With HSE06 hybrid DFT, we obtain for K3P11 (Pbcn) a unit cell volume (Z = 4) of 1604 Å³. With r2SCAN meta-GGA, we obtain for Ag3RuO3F3 (R3) a unit cell volume (hexagonal axes, 30 atoms) of 400.2 Å³ and a volume per atom of 13.34 Å³. With rigid-ion Morse (force field), we obtain for BaCaSn2O6 (Pm) (remark: doubtful) a unit cell volume of 135.2 Å³ and a number of formula units Z of 1. With PET-OMat-S+D3(BJ) (machine-learned potential), we obtain for As2SeTe2 (C2/m) a unit cell volume (20 atoms) of 515.0 Å³. Calculations on In7GaSe5S3 (Pm) with r2SCAN+D3(BJ) yield a unit cell volume of 445.1 Å³ and a number of formula units Z of 1. With DFT (PBEsol), we obtain for Y3Cu4Ga4 (Immm) a unit cell volume of 385.5 Å³ and a number of formula units Z of 2. Calculations on Lu3NiGa (C2/m) with r2SCAN meta-GGA yield a unit cell volume of 440.2 Å³ and a number of atoms in the cell of 20. Calculations on Zr2Ta2Os7Ga3 (R-3m) with r2SCAN meta-GGA yield a unit cell volume (hexagonal axes) of 651.0 Å³ and a number of atoms in the cell of 42. Calculations on Cd2Pb2STe3 (P3m1) with HSE06 hybrid DFT yield a unit cell volume of 304.9 Å³, a number of atoms in the cell of 8 and a volume per atom of 38.11 Å³. Calculations on Re2Os2N (P63/mmc) with r2SCAN meta-GGA yield a unit cell volume of 124.6 Å³ and a number of formula units Z of 2. Calculations on HgZnSe2 (P3m1) with SevenNet-l3i5 (machine-learned potential) yield a unit cell volume (4 atoms) of 108.6 Å³. With r2SCAN+rVV10, we obtain for Bi2O2Te (bismuth oxytelluride) (I4/mmm) a unit cell volume of 200.3 Å³ and a number of atoms in the cell of 10. Calculations on rock-salt tin(II) sulfide with DFT (PBEsol) yield a unit cell volume of 189.6 Å³ and a number of atoms in the cell of 8. Calculations on Hf2TiHg3B4 (P-3m1) with DFT (PBEsol) yield a unit cell volume of 137.5 Å³, a number of atoms in the cell of 10 and a volume per atom of 13.75 Å³. Calculations on TaVC (P2/m) with r2SCAN+rVV10 yield a unit cell volume (Z = 2) of 73.38 Å³. With optB88-vdW, we obtain for ScGaN2 (R-3m) a unit cell volume (hexagonal axes) of 127.9 Å³ and a number of atoms in the cell of 12. Calculations on SrSiF6 (strontium fluorosilicate) (I4/m) with r2SCAN0 yield a unit cell volume of 261.8 Å³ and a number of atoms in the cell of 16. Calculations on Ba3Cr2O7 (P-1) with r2SCAN+U yield a unit cell volume (Z = 2) of 331.2 Å³. With r2SCAN meta-GGA, we obtain for Rb2NiS2 (Immm) a unit cell volume of 248.7 Å³ and a number of formula units Z of 2. Calculations on Na2MoOBr5 (I4mm) with mBEEF (remark: not the ground state; doubtful: it relaxed to a cell whose proportions differ from the given one's by over 8%) yield a unit cell volume of 599.6 Å³, a number of formula units Z of 2 and a volume per atom of 33.31 Å³. With r2SCAN meta-GGA, we obtain for Ba8Sr23NiO32 (Pmmm) a unit cell volume (Z = 1) of 1160 Å³. With HSE12, we obtain for Cr2C (dichromium carbide) (I4/mcm) a unit cell volume (Z = 4) of 103.3 Å³ and a volume per atom of 8.608 Å³. With r2SCAN meta-GGA, we obtain for V2WO8 (Cmm2) a unit cell volume of 282.6 Å³ and a number of formula units Z of 2. Calculations on Ca2MgTl3 (P4/mmm) with DFT (PBE) yield a unit cell volume (Z = 1) of 168.0 Å³ and a volume per atom of 28.00 Å³.